ordered Mg0.25Zn0.75S (space group Pm, no. 6) / DFT-r2SCAN (remark: signs depend on the cell's orientation) / electronic part of the linear electro-optic coefficient r11 1.09 pm/V / electronic part of the linear electro-optic coefficient r33 -0.55 pm/V / electronic part of the linear electro-optic coefficient r42 0.48 pm/V / electronic part of the linear electro-optic coefficient r21 -0.52 pm/V / electronic part of the linear electro-optic coefficient r23 0.47 pm/V / electronic part of the linear electro-optic coefficient r62 -0.52 pm/V
AgGaGeSe4 (space group I-4) / r2SCAN and r2SCAN+rVV10 (remark: signs depend on the cell's orientation) / electronic part of the linear electro-optic coefficient r41 -3.78 pm/V / electronic part of the linear electro-optic coefficient r63 -3.80 pm/V / electronic part of the linear electro-optic coefficient r51 1.06 pm/V / electronic part of the linear electro-optic coefficient r13 1.07 pm/V
KLiSi2O5 (space group P21, no. 4) / DFT-r2SCAN (remark: signs depend on the cell's orientation) / electronic part of the linear electro-optic coefficient r61 -0.12 pm/V / electronic part of the linear electro-optic coefficient r52 0.06 pm/V / electronic part of the linear electro-optic coefficient r12 -0.12 pm/V / electronic part of the linear electro-optic coefficient r22 0.15 pm/V / electronic part of the linear electro-optic coefficient r32 -0.07 pm/V / electronic part of the linear electro-optic coefficient r63 0.06 pm/V
Hf3GeO8 (space group P-43m) / DFT-r2SCAN (remark: signs depend on the cell's orientation) / electronic part of the linear electro-optic coefficient r41 0.53 pm/V
Sr2MgSbAs (space group Cmc21) / r2SCAN and r2SCAN+rVV10 (remark: signs depend on the cell's orientation) / electronic part of the linear electro-optic coefficient r33 0.17 pm/V / electronic part of the linear electro-optic coefficient r42 0.41 pm/V / electronic part of the linear electro-optic coefficient r23 0.42 pm/V / electronic part of the linear electro-optic coefficient r51 -0.19 pm/V / electronic part of the linear electro-optic coefficient r13 -0.19 pm/V